{"compound": "K2BiMoO4(PO4)", "space_group": "Ibca", "method": "r2SCAN meta-GGA", "average volume per atom [Å3/atom]": 17}
{"compound": "Ga4Sn", "space_group": "C2/m", "method": "r2SCAN meta-GGA", "elastic stiffness constant C11 [GPa]": 83.5, "elastic stiffness constant C12 [GPa]": 48.7, "elastic stiffness constant C13 [GPa]": 43.7, "elastic stiffness constant C22 [GPa]": 74.9, "elastic stiffness constant C23 [GPa]": 43.4, "elastic stiffness constant C33 [GPa]": 60.2}